First-principles data

Calculations on LaO<sub>3</sub>Sc (I4/mcm) with r²SCAN yield an O 2p orbital occupancy per atom of 4.9 and a VBM-referenced center of mass of the occupied O 2p partial DOS of -1.71 eV.